According to r2SCAN, CoIr2 (I4/mmm, #139) has a reflectance (450 nm) of 71 %, a reflectance (550 nm) of 74 %, a reflectance (633 nm) of 75 % and a reflectance (650 nm) of 75 %.

At the r²SCAN+rVV10 level, Sr2PdAuSb2 (P-6m2) shows a reflectance (450 nm) of 39 %, a reflectance (550 nm) of 43 %, a reflectance (633 nm) of 39 % and a reflectance (650 nm) of 38 %.

According to r2SCAN, Sc2Pt9Sb (P4/mmm, #123) has a reflectance (450 nm) of 62 %, a reflectance (550 nm) of 60 %, a reflectance (633 nm) of 54 % and a reflectance (650 nm) of 53 %.

At the r2SCAN level, CuAu2 (I4/mmm, #139) shows a reflectance (450 nm) of 49 %, a reflectance (550 nm) of 60 %, a reflectance (633 nm) of 69 % and a reflectance (650 nm) of 73 %.

According to r2SCAN, YCu4P3 (P4/mmm, #123) has a reflectance (450 nm) of 46 %, a reflectance (550 nm) of 47 %, a reflectance (633 nm) of 45 % and a reflectance (650 nm) of 46 %.

At the r2SCAN level, Y2IrAu3Al4 (P-4m2) shows a reflectance (450 nm) of 44 %, a reflectance (550 nm) of 48 %, a reflectance (633 nm) of 58 % and a reflectance (650 nm) of 59 %.

According to r2SCAN, ZnNb6Te8 (P-3, #147) has a reflectance (450 nm) of 42 %, a reflectance (550 nm) of 42 %, a reflectance (633 nm) of 49 % and a reflectance (650 nm) of 50 %.

According to r2SCAN, Hf3Sn (I4/mmm) has a reflectance (450 nm) of 52 %, a reflectance (550 nm) of 47 %, a reflectance (633 nm) of 50 % and a reflectance (650 nm) of 50 %.

According to r2SCAN, MgAu4Zn2Sn (R-3m, #166) has a reflectance (450 nm) of 79 %, a reflectance (550 nm) of 80 %, a reflectance (633 nm) of 82 % and a reflectance (650 nm) of 82 %.

According to r2SCAN, Ba2Au3Sn (Pmm2, #25) has a reflectance (450 nm) of 47 %, a reflectance (550 nm) of 39 %, a reflectance (633 nm) of 45 % and a reflectance (650 nm) of 46 %.

At the r2SCAN level, rocksalt neodymium monosulfide shows a reflectance (450 nm) of 35 %, a reflectance (550 nm) of 79 %, a reflectance (633 nm) of 88 % and a reflectance (650 nm) of 89 %.

At the r2SCAN level, Ca2YZn6 (P6/mmm, #191) shows a reflectance (450 nm) of 63 %, a reflectance (550 nm) of 69 %, a reflectance (633 nm) of 74 % and a reflectance (650 nm) of 74 %.

At the r2SCAN level, Mg4PdZn2 (R-3m, #166) shows a reflectance (450 nm) of 69 %, a reflectance (550 nm) of 67 %, a reflectance (633 nm) of 64 % and a reflectance (650 nm) of 64 %.

At the r2SCAN level, Pd2RhSe4 (P-1, #2) shows a reflectance (450 nm) of 52 %, a reflectance (550 nm) of 54 %, a reflectance (633 nm) of 55 % and a reflectance (650 nm) of 55 %.

According to r2SCAN, Rh5PdGa6 (Immm) has a reflectance (450 nm) of 44 %, a reflectance (550 nm) of 43 %, a reflectance (633 nm) of 45 % and a reflectance (650 nm) of 46 %.

According to r²SCAN+rVV10, AsTe (Fm-3m, #225) has a reflectance (450 nm) of 93 %, a reflectance (550 nm) of 94 %, a reflectance (633 nm) of 95 % and a reflectance (650 nm) of 95 %.

At the r2SCAN level, tricopper silicide (P63/mmc, #194) shows a reflectance (450 nm) of 50 %, a reflectance (550 nm) of 31 %, a reflectance (633 nm) of 44 % and a reflectance (650 nm) of 47 %.

At the r2SCAN level, ScGa2Al (P4/mmm) shows a reflectance (450 nm) of 70 %, a reflectance (550 nm) of 69 %, a reflectance (633 nm) of 63 % and a reflectance (650 nm) of 63 %.

According to r2SCAN, ordered Sr0.5Ca0.5Pt5 (Pmmm, #47) has a reflectance (450 nm) of 61 %, a reflectance (550 nm) of 64 %, a reflectance (633 nm) of 64 % and a reflectance (650 nm) of 64 %.

According to r²SCAN+rVV10, Cu3TiTe3Se (R3m, #160) has a reflectance (450 nm) of 32 %, a reflectance (550 nm) of 39 %, a reflectance (633 nm) of 35 % and a reflectance (650 nm) of 33 %.

At the r2SCAN level, Fe4Rh5Cu (P4/mmm, #123) shows a reflectance (450 nm) of 60 %, a reflectance (550 nm) of 60 %, a reflectance (633 nm) of 60 % and a reflectance (650 nm) of 60 %.

At the r2SCAN level, LaYCo4P4 (P4/mmm, #123) shows a reflectance (450 nm) of 40 %, a reflectance (550 nm) of 43 %, a reflectance (633 nm) of 46 % and a reflectance (650 nm) of 46 %.

According to r2SCAN, Y2Rh6B (Fm-3m, #225) has a reflectance (450 nm) of 56 %, a reflectance (550 nm) of 49 %, a reflectance (633 nm) of 41 % and a reflectance (650 nm) of 47 %.

At the r²SCAN+rVV10 level, Sc5SnTe5 (C2/m, #12) shows a reflectance (450 nm) of 39 %, a reflectance (550 nm) of 38 %, a reflectance (633 nm) of 37 % and a reflectance (650 nm) of 37 %.